DFT results

| Compound | Symmetry | Functional | Result |
|---|---|---|---|
| Mg3O4Zn | Pm-3m, no. 221 | AM05 | cell volume V 76.81 Å³; number of formula units Z 1 |
| Sn | P63/mmc, no. 194 | DFT-PBEsol | cell volume V (8 atoms) 279.8 Å³; volume per atom 34.97 Å³ |
| CdBi2 | P-3m1 | r²SCAN+rVV10 | cell volume V 91.59 Å³; number of atoms in the cell 3 |
| BaCa2Mg | P4/mmm | r²SCAN+SOC | cell volume V (4 atoms) 170.4 Å³ |
| Fe2O6SrZr | Imm2, no. 44 | rigid-ion Morse (force field) | cell volume V (Z = 2) 230.5 Å³; volume per atom 11.53 Å³ |
| Ga2IrTi6 | P-62m, no. 189 | r²SCAN+rVV10 | cell volume V 146.3 Å³; number of formula units Z 1 |
| GeBr3 | R-3 | HSE06+D3 | cell volume V (hexagonal axes, Z = 6) 928.9 Å³ |
| As4Ba3Fe4P2Zn2 | I-4m2, no. 119 | DFT-r2SCAN | cell volume V 637.8 Å³; number of formula units Z 2 |
| Pd5SiTa | P4/mmm, no. 123 | PET-OMat-S (machine-learned potential) | cell volume V 108.8 Å³; number of atoms in the cell 7 |
| Ca4TiN4 | P-1 | r²SCAN+rVV10 | cell volume V 279.5 Å³; number of formula units Z 2 |
| Al6TaTi4W | C2/m, no. 12 | DFT-r2SCAN | cell volume V 381.2 Å³; number of formula units Z 2; volume per atom 15.88 Å³ |
| Hf3Pt4ScSn4 | P-43m, no. 215 | DFT-r2SCAN | cell volume V (Z = 1) 256.9 Å³ |
| Al3IrNi2Y3 | P-62m, no. 189 | DFT-PBEsol | cell volume V (Z = 1) 163.3 Å³; volume per atom 18.14 Å³ |
| In2Ni3Sb | P6/mmm, no. 191 | SG4 | cell volume V 100.5 Å³; number of formula units Z 1 |
| CsCu2RbSe2 | P21/m, no. 11 | r²SCAN+rVV10 | cell volume V 402.7 Å³; number of formula units Z 2 |
| HgMg2 | P6222, no. 180 | DFT-r2SCAN | cell volume V (9 atoms) 189.3 Å³ |